{"formula": "AgCuSe", "sg": "P212121", "xc": "PBEsol, harmonic", "zero-point vibrational energy calculated with PBEsol [meV atom⁻¹]": 22.4, "vibrational entropy at 298 K (PBEsol) [J/(mol K)]": 129.3}
{"formula": "YPb3S4", "sg": "Pm-3m, no. 221", "xc": "PET-OMAD-S (machine-learned potential)", "mean coefficient of linear thermal expansion at T = 300 K [10⁻⁶/K]": 20.68, "Grüneisen parameter at 300 K": 2.362, "isobaric heat capacity Cp at T = 300 K [J/(mol K)]": 200.72, "absolute entropy at 298.15 K [J/(mol K)]": 335.60}